Computed values

strontium lead oxide (SrPbO2) (Pmmn) (keeping the SrSnO2 lattice) was studied in DFT-PBEsol, where its lowest optical phonon at the zone centre (negative if imaginary) equals 24.60 cm⁻¹, its mean electronic relative permittivity equals 5.338 and its long-wavelength refractive index (mean over directions) equals 2.310.
A Mn dopant on an Y site in wakefieldite (yttrium vanadate) was studied in r2SCAN with HSE06 band edges (remark: further charges may be stable), where its unpaired electrons (charge +3) equals 1, its unpaired electrons (charge +1) equals 3, its unpaired electrons (charge 0) equals 4 and its unpaired electrons (charge -1) equals 5.